Ce2N2Te (No. 139) was studied in r2SCAN meta-GGA, where its total magnetic moment per atom equals 0.00 μB/atom.

Within r2SCAN meta-GGA, ZnAuY (No. 44) is found to have a total magnetic moment per atom of 0.00 μB/atom.

potassium hexaiodotechnetate(IV) (No. 225) was studied in r2SCAN+rVV10, where its total magnetic moment per atom equals 0.00 μB/atom.

Within r2SCAN meta-GGA, Eu2LaF7 (No. 44) (remark: the magnetic order is undecided) is found to have a total magnetic moment per atom of 1.40 μB/atom.

Bi2YLiCs2 (No. 72) was studied in r2SCAN+rVV10, where its total magnetic moment per atom equals 0.00 μB/atom.

ZrMnPd2 (Fm-3m) was studied in r2SCAN meta-GGA, where its total magnetic moment per atom equals 1.16 μB/atom.

strontium pyroborate (No. 2) was studied in r2SCAN meta-GGA, where its total magnetic moment per atom equals 0.00 μB/atom.

Ti5Au4N4 (No. 166) was studied in r2SCAN meta-GGA, where its total magnetic moment per atom equals 0.00 μB/atom.

Within r2SCAN meta-GGA, PtMg2O4 (No. 74) is found to have a total magnetic moment per atom of 0.00 μB/atom.

A15 AlMo3 was studied in r2SCAN meta-GGA, where its total magnetic moment per atom equals 0.00 μB/atom.

AlZnLiF6 (No. 149) was studied in r2SCAN meta-GGA, where its total magnetic moment per atom equals 0.00 μB/atom.

Within HSE06 hybrid DFT, LiBeCO3F (No. 173) is found to have a total magnetic moment per atom of 0.00 μB/atom.

Fe4O3Br6 (No. 160) was studied in GGA-PBE, where its total magnetic moment per atom equals 0.77 μB/atom.

Ni2ThB2C (No. 139) was studied in r2SCAN meta-GGA, where its total magnetic moment per atom equals 0.00 μB/atom.

ScWO4 (P21) was studied in r2SCAN+U (remark: the magnetic order is undecided), where its total magnetic moment per atom equals 0.17 μB/atom.

Within r2SCAN meta-GGA, ordered Hf0.5Ti0.5RhSb (No. 122) is found to have a total magnetic moment per atom of 0.00 μB/atom.